DFT results

When La2Be2SiO7 [P-421m] is calculated with DFT (r2SCAN), the unit cell volume (24 atoms) is 283.2 Å³.